{"compound": "Hg2GeO4", "space_group": "Fddd", "system": "electrons", "method": "r2SCAN with spin–orbit coupling", "thermopower S with 1e+18 carriers/cm³ at room temperature [uV/K]": -399, "thermopower S with 1e+19 carriers/cm³ at room temperature [uV/K]": -208, "thermopower S with 1e+20 carriers/cm³ at room temperature [uV/K]": -65}